Calculated properties

DFT (PBEsol) predicts that Zn<sub>2</sub>Sr<sub>3</sub>P<sub>4</sub> [C2/m] has a lowest ω<sub>opt</sub>(Γ) (< 0 if imaginary) of 90.49 cm-1.
r2SCAN+rVV10 gives C<sub>12</sub>H<sub>16</sub>Cl<sub>2</sub>MnN<sub>2</sub>O<sub>3</sub> [P-1] a number of electrons in occupied 2p states per N atom of 3.3, a VBM-referenced center of mass of the occupied N 2p partial DOS of -5.16 eV, a number of electrons in occupied 1s states per H atom of 0.6, a VBM-referenced center of mass of the occupied H 1s partial DOS of -6.86 eV, a number of electrons in occupied 3d states per Mn atom of 5.2 and a VBM-referenced center of mass of the occupied Mn 3d partial DOS of -1.93 eV.
r2SCAN meta-GGA predicts that CoPd2Pt5 [I4/mmm] has a Drude plasma frequency of 4.18 eV, an rms electron group velocity at E<sub>F</sub> of 3.08 ×10⁵ m/s, a ρ·λ of 9.84 ×10⁻¹⁶ Ω m², a lowest Drude plasma frequency of 3.44 eV, a highest plasma frequency ω<sub>p</sub> in any direction of 4.50 eV and a product of resistivity and electron mean free path along the most favourable axis of 8.52 ×10⁻¹⁶ Ω m².
r2SCAN+rVV10 predicts that C<sub>15</sub>H<sub>12</sub>ClN<sub>3</sub>O<sub>5</sub> [P2<sub>1</sub>] has a number of electrons in occupied 2p states per C atom of 2.6, a VBM-referenced center of mass of the occupied C 2p partial DOS of -5.39 eV, a number of electrons in occupied 1s states per H atom of 0.6, a VBM-referenced center of mass of the occupied H 1s partial DOS of -6.28 eV, a number of electrons in occupied 2p states per O atom of 4.4 and a VBM-referenced center of mass of the occupied O 2p partial DOS of -3.98 eV.